DFT results

LiTiNi₂ [Fm-3m, cubic], wavelength: 350, thickness: 10 | PBEsol, for the best-conducting or the mean polarisation (remark: above a zero of ε1 at 1.36 eV that is too damped to count) | energy of the lowest plasmon for the best-conducting or the mean polarisation 9.32 eV
CaLuNi2Ge4 [Amm2] | r²SCAN, for the best-conducting or the mean polarisation | energy of the lowest plasmon for the best-conducting or the mean polarisation 16.17 eV
TaMo₄ [I4/mmm, tetragonal] | r²SCAN, for the best-conducting or the mean polarisation (remark: above a zero of ε1 at 2.15 eV that is too damped to count) | energy of the lowest plasmon for the best-conducting or the mean polarisation 10.96 eV
MgZnGa [P4/nmm, tetragonal], wavelength: 633, thickness: 10 | PBEsol, for the best-conducting or the mean polarisation | energy of the lowest plasmon for the best-conducting or the mean polarisation 12.73 eV